Simulation summary

formula; space group; theory; result
Sb4Te3Se3; Cm, #8; r2SCAN+rVV10; "volume of the unit cell 601.8 Å³; number of formula units Z 2"
SO3; R-3c, #167; PET-MAD-S 1.6 (machine-learned potential); unit cell volume (hexagonal axes, Z = 6) 183.1 Å³
FeCo3Ge; Cmcm, #63; SevenNet-l3i5 (machine-learned potential); "unit-cell volume 230.1 Å³; number of formula units Z 4"
Ru4Ni3; I4/mmm; PET-OMat-S (machine-learned potential); unit cell volume (14 atoms) 176.6 Å³
LaTiFe2Ge2; P-3m1, #164; r²SCAN; "unit cell volume 103.1 Å³; number of formula units Z 1; volume per atom 17.19 Å³"
BaB2HfO6; R-3, #148; PBEsol; unit-cell volume (hexagonal axes, Z = 3) 383.9 Å³
TiAl; P-6m2; optB86b-vdW; cell volume V (Z = 1) 32.85 Å³
KRu4O8; I4/m, #87; PBE; unit cell volume (Z = 2) 312.7 Å³
Cd4BeSe2Te3; Imm2; PET-OMat-S (machine-learned potential); unit-cell volume (20 atoms) 615.4 Å³
Ti4C3N; Pm-3m, #221; LDA; volume of the unit cell (Z = 1) 76.58 Å³
perovskite KMgF3; Pm-3m; r²SCAN; "unit cell volume (Z = 1) 62.59 Å³; volume per atom 12.52 Å³"
Cs2Cu9Se6; P2/m, #10; r²SCAN; cell volume V (Z = 1) 368.9 Å³
ordered Sc0.5Al0.5N; P4/mmm, #123; r²SCAN; volume of the unit cell (4 atoms) 40.22 Å³
rutile-type RuO2; -; CHGNet 0.3.0 (machine-learned potential); conventional cell volume (6 atoms) 64.56 Å³
ScCrV2O6; R3, #146; r2SCAN+U; "volume of the unit cell (hexagonal axes) 312.0 Å³; number of atoms in the cell 30"
YBiSe3; R3m, #160; r²SCAN; "volume of the unit cell (hexagonal axes) 443.6 Å³; number of formula units Z 3"
Sc3Mn2Ge3; P63/mcm; r²SCAN; cell volume (Z = 2) 286.7 Å³
YNiPdAl3; P63/mmc; PBEsol; "volume of the conventional unit cell 197.0 Å³; number of formula units Z 2"
Ra3Ga3NbSi2O14; P321, #150; r²SCAN; "conventional cell volume 341.6 Å³; number of atoms in the cell 23"
LuCoFeO4; R3m, #160; PBE; unit-cell volume (hexagonal axes, 21 atoms) 256.4 Å³
Ti2InSb3; P-4m2; PET-OMAD-S (machine-learned potential); "unit-cell volume 127.6 Å³; number of atoms in the cell 6"
Nb; Im-3m, #229; PBE; "cell volume V 36.16 Å³; number of atoms in the cell 2"
SnZnSe2; P63mc, #186; r2SCAN+rVV10; "cell volume V 210.9 Å³; number of atoms in the cell 8"
CsLiCoF4; P4/mmm; PBE; "volume of the conventional unit cell 118.9 Å³; number of atoms in the cell 7"